MgHg$_{2}$Se$_{2}$S [Cmc2$_{1}$, No. 36]
functional: HSE06+D3
volume of the unit cell: 621.8 Å³
number of formula units Z: 4

Sr$_{2}$SnTiO$_{6}$ [I4/m, No. 87]
functional: rigid-ion Morse (force field)
remark: doubtful
unit cell volume: 254.7 Å³
number of formula units Z: 2

Sn3SiO8 [Immm]
functional: MACE-MPA-0 (machine-learned potential)
volume of the unit cell: 273.1 Å³
number of formula units Z: 2
volume per atom: 11.38 Å³

CsCl$_{2}$ [C2/m, No. 12]
functional: PET-OMAD-S (machine-learned potential)
volume of the conventional unit cell: 441.3 Å³
number of atoms in the cell: 12